Computed values

| Crystal | Space group | Functional | Result |
|---|---|---|---|
| rhombohedral Ga$_4$SSe$_3$Te$_2$ | No. 160 | rVV10 | N(E) within ~0.2 eV of E$_F$ 0.318 states/eV per atom |
| triclinic K$_2$Mg[B$_6$O$_7$(OH)$_6$]$_2$·4H$_2$O | No. 2 | DFT (r2SCAN) | elastic stiffness C44 14.4 GPa; elastic stiffness C55 17.8 GPa; elastic stiffness C66 19.0 GPa; elastic stiffness C14 -0.6 GPa; elastic stiffness C15 -7.3 GPa; elastic stiffness C16 7.4 GPa |